With r²SCAN+rVV10, we obtain for MgWMo2Se6 in C2/c a total magnetic moment of 0.00 μB per formula unit. With DFT-r2SCAN, we obtain for Pb(BF4)2 in C2 a net moment per formula unit of 0.00 μB. Calculations on Ca(OH)2·3H2O in P1 with r²SCAN+D3 yield a total magnetic moment of 0.00 μB per formula unit. Calculations on NiCrF5 in C2/c with DFT-r2SCAN (remark: other calculations of this phase find no net moment) yield a net magnetic moment of 5.00 μB/formula unit.